First-principles data

At the r²SCAN level, HfTiRh2 in P4/mmm shows a reflectance dip wavelength of 510 nm and a reflectivity at the dip wavelength of 45 %.
According to r²SCAN+rVV10, Fd-3m ZnAl2O4(100) on I4/mmm Ba2ZnN2(001) has a work per unit area to separate the interface into two free surfaces of 1.97 J/m^2, a shortest interfacial contact distance of 1.81 Å and an interface dipole of 3.43 eV.